{"formula": "a-S-As-Ge (32 at.% As and 10 at.% Ge, balance S)", "xc": "r2SCAN+rVV10", "remark": "a learned potential made the glass", "electronic dielectric constant": 5.66, "static dielectric constant κ": 7.80}
{"formula": "amorphous Ge28Sb5Se43Te24", "xc": "r2SCAN+rVV10", "remark": "a learned potential made the glass", "electronic dielectric constant": 9.48, "static dielectric constant κ": 15.5}
{"formula": "amorphous Ti89Si11 oxide", "xc": "r2SCAN+rVV10", "remark": "a learned potential made the glass", "electronic dielectric constant": 5.04, "static dielectric constant κ": 24.8}
{"formula": "a-In-Si-O (cation ratio In:Si = 82:18)", "xc": "r2SCAN+rVV10", "remark": "a learned potential made the glass", "electronic dielectric constant": 4.01, "static dielectric constant κ": 14.5}
{"formula": "amorphous titanium tantalum oxide (Ti0.56Ta0.44O2.22)", "xc": "r2SCAN+rVV10", "remark": "a learned potential made the glass", "electronic dielectric constant": 4.99, "static dielectric constant κ": 25.8}
{"formula": "a-Hf22.2Si6.9Zr5.5O57.5N7.8", "xc": "r2SCAN+rVV10", "remark": "a learned potential made the glass", "electronic dielectric constant": 4.33, "static dielectric constant κ": 17.8}
{"formula": "amorphous Sc50Ta50 oxide", "xc": "r2SCAN+rVV10", "remark": "a learned potential made the glass", "electronic dielectric constant": 4.55, "static dielectric constant κ": 21.0}
{"formula": "a-Hf21.6Al16.3O50.9N11.2", "xc": "r2SCAN+rVV10", "remark": "a learned potential made the glass", "electronic dielectric constant": 4.19, "static dielectric constant κ": 16.3}
{"formula": "a-Al-Hf-Si-O (cation ratio Al:Hf:Si = 76:12:12)", "xc": "r2SCAN+rVV10", "remark": "a learned potential made the glass", "electronic dielectric constant": 2.97, "static dielectric constant κ": 9.85}
{"formula": "amorphous zinc germanium tungsten oxide (Zn0.71Ge0.15W0.14O1.43)", "xc": "r2SCAN+rVV10", "remark": "a learned potential made the glass", "electronic dielectric constant": 3.86, "static dielectric constant κ": 13.1}
{"formula": "amorphous Ge28Se49S23", "xc": "r2SCAN+rVV10", "remark": "a learned potential made the glass", "electronic dielectric constant": 5.48, "static dielectric constant κ": 7.34}
{"formula": "a-(Zr0.77Ge0.05Te0.18)O2", "xc": "r2SCAN+rVV10", "remark": "a learned potential made the glass", "electronic dielectric constant": 4.50, "static dielectric constant κ": 21.7}